First-principles data

Task: estimate the r2SCAN shifted to the HSE06 gap result for CaCd2O6Te in P2_1/c, No. 14.
Answer: refractive index at long wavelengths 1.94, electronic permittivity 3.78, refractive index at 589 nm 1.98, birefringence at long wavelengths 0.023, birefringence at 589 nm 0.022 and Abbe number 33

Q: What does r2SCAN+U give for Na3Ce3CrO8 (sodium cerium chromium oxide) in R-3m, No. 166?
A: The volume is 15 Å³/atom.

Task: estimate the GGA-PBEsol result for Li2MgI4 (lithium magnesium iodide) in Cmmm, No. 65.
Answer: mean electron effective mass 0.43 m_e

Q: What does r²SCAN give for a (101) slab of BaCe2FeS5 (barium cerium iron sulfide) in I4/mcm, No. 140 (1.5 S (out of 2 S) termination above Ce)?
A: The work function is 4.7 eV.

Task: estimate the the study of a defect (r2SCAN+rVV10, against HSE06's band edges, with one trapped carrier's self-interaction removed) result for interstitial H in 2H-SnS2 in P-3m1.
Answer: defect's formation energy in mid-gap, under the growth that favours it 0.69 eV

Q: What does r²SCAN give for Ti5MoIn2 intermetallic in I4/mmm, No. 139?
A: The states at the Fermi level is 0.59 per eV per atom.

Q: What does r²SCAN give for iron at the titanium position (12-fold site) in Ti3B4 (titanium boride) in Immm, No. 71 (x_Fe = 16.7%)?
A: The density of states within about 0.4 eV of the Fermi level is 0.385 states/eV per atom, the spin polarisation near the Fermi level is 5.34 %, the net spin moment of the cell is 2.902 μB and the largest spin moment on one atom is 2.834 μB.

Task: estimate the r²SCAN result for BaSrV4N8 (barium strontium vanadium nitride) in P-31m, No. 162.
Answer: electronic permittivity 7.61, ionic permittivity 10.5, refractive index 2.76, birefringence 0.629, reflectance below the gap 0.219 and electronic polarisability 33.9 Å³ per formula unit

Q: What does rMS-RPBEl give for tantalum at the zirconium position (site 1 of 2) in Zr3MoRu2Si3 (zirconium molybdenum ruthenium silicide) in Cm, No. 8 (1 in every 9 substituted)?
A: The density of states within about 0.4 eV of the Fermi level is 0.372 states/eV per atom.

Q: What does r²SCAN give for Zr2SnN in P63/mmc?
A: The electrons per atom (filled shells, Zr 4d) is 2.9, the band centre from the Fermi level (filled shells, Zr 4d) is -3.01 eV, the electrons per atom (filled shells, Sn 5s) is 1.4, the band centre from the Fermi level (filled shells, Sn 5s) is -7.93 eV, the electrons per atom (filled shells, Sn 5p) is 2.8 and the band centre from the Fermi level (filled shells, Sn 5p) is -3.41 eV.

Task: estimate the r²SCAN result for SrCaY2In4 intermetallic in R-3m, No. 166.
Answer: states at the Fermi level 0.50 per eV per atom

Task: estimate the SevenNet-0 (machine-learned potential) result for V3Mn6ZnCd2 intermetallic in Cmmm, No. 65 (remark: doubtful: it relaxed to a cell whose proportions differ from the given one's by over 8%).
Answer: formation energy 0.1 eV/atom

Q: What does r²SCAN give for CrB-type BTa?
A: The states at Fermi level with spin-orbit coupling is 0.19 per eV per atom and the cohesive energy with spin-orbit coupling is 7.74 eV/atom.

Task: estimate the r²SCAN result for BaCuFeLuO5 in P4mm, No. 99 (ε_[110] = -0.75%, uniaxial) (remark: not the ground state).
Answer: density of states within about 0.2 eV of the Fermi level 0.110 states/eV per atom, spin polarisation near the Fermi level 32.42 %, largest spin moment on one atom 3.995 μB, energy relative to the unstrained cell 0.721 meV/atom and uniaxial stress, positive in tension -2.201 GPa

Q: What does r2SCAN with independent particles and HSE06's gap, where absorption reaches 1 per μm give for Hg2Nb2O7 (mercury niobium oxide) in Fd-3m, No. 227 (gap: HSE06, wavelength: 589, thickness: 500) (remark: by direct transitions alone, 0.62 eV above the indirect gap)?
A: The photon energy at which absorption reaches 1 per μm is 2.70 eV.

Task: estimate the rev-vdW-DF2 result for a 2D slab of HgBr2 (mercury bromide) in P-3m1, No. 164 (4 ML).
Answer: surface ionization energy 7.1 eV

Task: estimate the GGA-PBEsol result for PtAu2Zn3 in P4/mmm.
Answer: lowest optical phonon at the zone centre (negative if imaginary) 49.38 cm⁻¹

Task: estimate the rVV10 result for In2Ga2SSe3 in P3m1.
Answer: formation energy -0.5 eV/atom

Q: What does an independent-particle absorption spectrum (r2SCAN, shifted to HSE06's gap) give for In2V2O7 (indium vanadium oxide) in C2/m, No. 12?
A: The long-wave birefringence by independent particles is 0.917, the spread of the onset of absorption between polarisations is 0.24 eV, the long-wave refractive index by independent particles is 2.36, the electronic permittivity by independent particles is 5.59, the limiting solar efficiency of a film 50 nm thick is 12.2 % and the computed height of the onset of absorption above the band gap is 0.19 eV.

Task: estimate the r²SCAN result for hexagonal O3TiZn.
Answer: shear modulus 62.7 GPa, Young's modulus 170 GPa, Poisson ratio 0.35, density 5.20 g/cm³, hydrostatic bulk modulus 191 GPa and universal anisotropy index 1.7
Experiment gives O3TiZn (R-3) a density of 5.16 g/cm³.

Task: estimate the r2SCAN+rVV10 result for C13H15Fe2O6PS2 in P-1, No. 2.
Answer: volume 11 Å³/atom

Task: estimate the r2SCAN with HSE06 band edges result for Pt vacancy in PtSi3P2 in P1 (site 1a at 0 0 0).
Answer: emission width at 300 K (hole capture at charge -1) 0.26 eV

Q: What does r²SCAN give for TiNbAlC in P-6m2?
A: The electrons per atom (filled shells, Ti 3d) is 2.8, the band centre from the Fermi level (filled shells, Ti 3d) is -2.50 eV, the electrons per atom (filled shells, Nb 4d) is 4.1, the band centre from the Fermi level (filled shells, Nb 4d) is -2.95 eV, the electrons per atom (filled shells, Al 3p) is 2.2 and the band centre from the Fermi level (filled shells, Al 3p) is -2.79 eV.

Task: estimate the r²SCAN result for non-crystalline AlSiOxNy (Al:Si = 54:46, O:N = 86:14) (remark: a learned potential made the glass).
Answer: static dielectric constant 6.588

Q: What does r2SCAN+rVV10 give for ZnSb in P-1?
A: The states at the Fermi level is 0.071 per eV per atom.

Task: estimate the r2SCAN+rVV10 result for RbCaAcCl6 (rubidium calcium actinium chloride) in P-31c, No. 163.
Answer: computed band gap 6.0 eV

Q: What does r2SCAN shifted to the HSE06 gap give for Na4CrIr3S8 (sodium chromium iridium sulfide) in R-3m, No. 166?
A: The computed onset above band gap is 0.08 eV, the onset of direct absorption at 10 per μm is 2.64 eV, the direct absorption at 589 nm is 0.16 per μm and the efficiency of an ideal solar cell 0.5 μm thick by direct absorption is 18.0 %.

Q: What does r2SCAN+rVV10 give for a statistically disordered mixed crystal of InGaP (75.4% In) in F-43m, No. 216?
A: The volume is 24 Å³/atom.

Task: estimate the r2SCAN with HSE06 band edges result for magnesium at the scandium position in orthorhombic Mo3O12Sc2 (in the growth environment that most promotes this defect).
Answer: formation energy with Fermi level at valence band top (charge +1) 1.30 eV, formation energy with Fermi level at valence band top (charge 0) 2.02 eV and formation energy with Fermi level at valence band top (charge -1) 3.26 eV

Q: What does r2SCAN+U give for Sr3MnHf2O9 in P-3m1 (remark: has imaginary modes; without LO-TO splitting)?
A: The highest zone-center phonon frequency is 866 cm-1.

Q: What does r2SCAN+rVV10 give for a film of ZrOS (110) [P2_13] on AlAs (110) [F-43m]?
A: The work of separation is 1.51 J/m², the shortest distance across is 1.93 Å and the interface dipole is -0.752 eV.

Task: estimate the r²SCAN result for osmium at the ruthenium position in Ta2RuNiSn2 intermetallic in I-42d, No. 122 (1 in every 4 substituted).
Answer: substitution energy 0.1 eV